DFT results

| Formula | Symmetry | Case | Functional | Remark | Result |
|---|---|---|---|---|---|
| Na4B2O5 | C2/c | holes | r2SCAN+SOC | The holes are so heavy that they may hop rather than move in bands, which the calculation assumes | S (600 K, doping 1e+18 cm⁻³) 865 μV K⁻¹; S (600 K, doping 1e+19 cm⁻³) 667 μV K⁻¹; S (600 K, doping 1e+20 cm⁻³) 468 μV K⁻¹; S (600 K, doping 1e+21 cm⁻³) 267 μV K⁻¹ |
| alpha-silicon nitride | - | electron transport | r2SCAN+SOC | - | S (600 K, doping 1e+18 cm⁻³) -627 μV K⁻¹; S (600 K, doping 1e+19 cm⁻³) -430 μV K⁻¹; S (600 K, doping 1e+20 cm⁻³) -240 μV K⁻¹; S (600 K, doping 1e+21 cm⁻³) -101 μV K⁻¹ |
| ScTiTaO6 | P42nm | electrons | HSE06+SOC | - | S (600 K, doping 1e+18 cm⁻³) -752 μV K⁻¹; S (600 K, doping 1e+19 cm⁻³) -553 μV K⁻¹; S (600 K, doping 1e+20 cm⁻³) -356 μV K⁻¹; S (600 K, doping 1e+21 cm⁻³) -163 μV K⁻¹ |
| MgIn2O4 (magnesium indium oxide) | Imma | holes | HSE06+SOC | - | S (600 K, doping 1e+18 cm⁻³) 849 μV K⁻¹; S (600 K, doping 1e+19 cm⁻³) 651 μV K⁻¹; S (600 K, doping 1e+20 cm⁻³) 453 μV K⁻¹; S (600 K, doping 1e+21 cm⁻³) 261 μV K⁻¹ |
| ZnWO4 (zinc tungstate) | C2/c | electron transport | HSE06+SOC | - | S (600 K, doping 1e+18 cm⁻³) -746 μV K⁻¹; S (600 K, doping 1e+19 cm⁻³) -548 μV K⁻¹; S (600 K, doping 1e+20 cm⁻³) -351 μV K⁻¹; S (600 K, doping 1e+21 cm⁻³) -163 μV K⁻¹ |
| AgAlSiS4 | I-4 | electron transport | HSE06+SOC | - | S (600 K, doping 1e+18 cm⁻³) -542 μV K⁻¹; S (600 K, doping 1e+19 cm⁻³) -350 μV K⁻¹; S (600 K, doping 1e+20 cm⁻³) -198 μV K⁻¹; S (600 K, doping 1e+21 cm⁻³) -91 μV K⁻¹ |
| C16H24AgKN4O12 | I4/m | electron transport | r2SCAN+SOC | The electrons are so heavy that they may hop rather than move in bands, which the calculation assumes | S (600 K, doping 1e+18 cm⁻³) -708 μV K⁻¹; S (600 K, doping 1e+19 cm⁻³) -510 μV K⁻¹; S (600 K, doping 1e+20 cm⁻³) -309 μV K⁻¹; S (600 K, doping 1e+21 cm⁻³) -87 μV K⁻¹ |
| CdGeN2 | I-42d | holes | HSE06+SOC | - | S (600 K, doping 1e+18 cm⁻³) 793 μV K⁻¹; S (600 K, doping 1e+19 cm⁻³) 595 μV K⁻¹; S (600 K, doping 1e+20 cm⁻³) 399 μV K⁻¹; S (600 K, doping 1e+21 cm⁻³) 214 μV K⁻¹ |
| C16H16CdN6O8 | P-1 | electron transport | HSE06+SOC | The electrons are so heavy that they may hop rather than move in bands, which the calculation assumes | S (600 K, doping 1e+18 cm⁻³) -749 μV K⁻¹; S (600 K, doping 1e+19 cm⁻³) -550 μV K⁻¹; S (600 K, doping 1e+20 cm⁻³) -351 μV K⁻¹; S (600 K, doping 1e+21 cm⁻³) -141 μV K⁻¹ |
| tetradymite (Bi2Te2S) | R-3m | holes | r2SCAN+SOC | The undoped crystal's own electrons and holes change the coefficient by 10 μV/K or more up to 10¹⁸ per cm³ at 300 K, up to 10¹⁹ at 600 K and up to 10²⁰ at 900 K, and the second set's often at heavier doping and lower temperature too. Those values, of which some even have their sign reversed, hang on the gap, and on giving electrons and holes the same relaxation time. r2SCAN usually makes a gap too narrow. HSE06 gives these bands a gap of 0.18 eV | S (600 K, doping 1e+19 cm⁻³) 227 μV K⁻¹; S (600 K, doping 1e+20 cm⁻³) 213 μV K⁻¹; S (600 K, doping 1e+21 cm⁻³) 86 μV K⁻¹ |
| BiGaS3 | Ama2 | holes | r2SCAN+SOC | - | S (600 K, doping 1e+18 cm⁻³) 712 μV K⁻¹; S (600 K, doping 1e+19 cm⁻³) 514 μV K⁻¹; S (600 K, doping 1e+20 cm⁻³) 318 μV K⁻¹; S (600 K, doping 1e+21 cm⁻³) 134 μV K⁻¹ |
| C5H6BiCl4N | Cc | holes | r2SCAN+SOC | - | S (600 K, doping 1e+18 cm⁻³) 694 μV K⁻¹; S (600 K, doping 1e+19 cm⁻³) 496 μV K⁻¹; S (600 K, doping 1e+20 cm⁻³) 300 μV K⁻¹; S (600 K, doping 1e+21 cm⁻³) 121 μV K⁻¹ |